1. alpha-Zn2V2O7 in C2/c, at 300 K: DFT-r2SCAN cutoff frequency for 50% of the phonon heat transport 45 cm-1, cutoff frequency for 90% of the phonon heat transport 255 cm-1
2. Bi2CaSe4 in #166, T = 300 K: r²SCAN+rVV10 cutoff frequency for 50% of the phonon heat transport 35 cm-1, cutoff frequency for 90% of the phonon heat transport 93 cm-1
3. Ni2Sr3O5 in #71, T = 600 K: r²SCAN+U cutoff frequency for 50% of the phonon heat transport 80 cm-1, cutoff frequency for 90% of the phonon heat transport 257 cm-1
4. InSrAsO in #186, T = 600 K: DFT-r2SCAN cutoff frequency for 50% of the phonon heat transport 52 cm-1, cutoff frequency for 90% of the phonon heat transport 124 cm-1